Computed values

MACE-MPA-0 (machine-learned potential) run on Al3NPAs in P3m1 finished: unit cell volume = 107.0 Å³, number of formula units Z = 1, volume per atom = 17.83 Å³
HSE run on Ta2Co in I4/mcm finished: unit cell volume = 182.8 Å³, number of atoms in the cell = 12
SevenNet-l3i5 (machine-learned potential) run on Ca8Li6AlCd in Cmmm finished: conventional cell volume = 953.2 Å³, number of atoms in the cell = 32, volume per atom = 29.79 Å³
GGA-PBEsol run on CsCl-type PdMg in Pm-3m finished: volume of the conventional unit cell = 31.02 Å³, number of atoms in the cell = 2
r2SCAN+D3(BJ)-ATM run on BeZn4Te5 in R3m finished: conventional cell volume (hexagonal axes, 30 atoms) = 810.3 Å³
r2SCAN+rVV10 run on PbSnSe2 in R-3m finished: cell volume (hexagonal axes) = 334.7 Å³, number of atoms in the cell = 12
r²SCAN run on NiPdF4 in P21/c finished: cell volume V = 135.4 Å³, number of formula units Z = 2
r²SCAN run on MgAgAu in P3m1 finished: cell volume = 104.8 Å³, number of atoms in the cell = 6
r²SCAN run on Cr3N2 in I4/mmm finished: cell volume = 99.60 Å³, number of formula units Z = 2
WC run on MoAu2 in Fd-3m finished: volume of the conventional unit cell (24 atoms) = 420.2 Å³
r²SCAN run on La3Pd4Zn4 in Immm finished: cell volume V (22 atoms) = 450.1 Å³
r²SCAN run on Ni2In2O7 in Fd-3m finished: cell volume V = 882.6 Å³, number of formula units Z = 8
HISS run on ZnHfN2 in P3m1 finished: unit cell volume = 47.86 Å³, number of atoms in the cell = 4
BEEF-vdW run on Nb3V5Pd in Imm2 finished: conventional cell volume = 276.2 Å³, number of formula units Z = 2, volume per atom = 15.34 Å³
HISS run on AgCuF6 in R-3 finished: cell volume V (hexagonal axes) = 306.7 Å³, number of atoms in the cell = 24
PET-OMAD-S (machine-learned potential) run on Ta5In2C3 in R-3m finished: unit cell volume (hexagonal axes) = 431.9 Å³, number of atoms in the cell = 30
HSE run on Ra2AcTaO6 in Fm-3m finished: unit cell volume (Z = 4) = 696.8 Å³, volume per atom = 17.42 Å³
GGA-PBE run on ZrTiSiGe in Pmm2 finished: volume of the unit cell (8 atoms) = 138.0 Å³
GFN1-xTB (tight binding) run on Sn5Si7 in Cm finished: volume of the conventional unit cell (Z = 2) = 620.5 Å³, volume per atom = 25.86 Å³
r2SCAN+U run on CaWO4 in P2/c finished: unit cell volume = 153.4 Å³, number of formula units Z = 2
r²SCAN run on BaCu6As4 in I4/mmm finished: cell volume (Z = 2) = 392.3 Å³
GGA-PBEsol run on B1 PbTe finished: unit-cell volume (8 atoms) = 265.8 Å³
r2SCAN+rVV10 run on Ti(SeO3)2 in P-3 finished: cell volume V = 125.0 Å³, number of atoms in the cell = 9
r²SCAN run on LaZn2 in P6/mmm finished: unit cell volume (3 atoms) = 68.45 Å³